Calculated properties

B replacing N in SiN2 [#205] (1 in 16) was studied in r²SCAN, where its theoretical widest DOS gap near the Fermi level EF equals 2.760 eV and its theoretical HOMO-LUMO gap equals 0.624 eV. Within vdW-DF-cx, Sb replacing Ti in ordered Hf0.8Ti0.2S2 [#164] (1 in 4) (remark: doubtful: the moment doesn't fit the electron count, so bands are partly filled on this k-mesh) is found to have a theoretical widest DOS gap near the Fermi level EF of 0.202 eV and a theoretical HOMO-LUMO gap of 0.000 eV. Within TASK, Bi replacing Ge (site 3 of 3) in ordered Ge0.1875Si0.8125 [#25] (16.7% Bi) is found to have a theoretical widest DOS gap near the Fermi level EF of 0.501 eV and a theoretical HOMO-LUMO gap of 0.000 eV. A neutral Y-site vacancy in Y2ScGaN4 [#12] (32-atom cell) was studied in r2SCAN+D3(BJ) (remark: doubtful: the moment doesn't fit the electron count, so bands are partly filled on this k-mesh), where its theoretical widest DOS gap near the Fermi level EF equals 0.911 eV and its theoretical HOMO-LUMO gap equals 0.000 eV.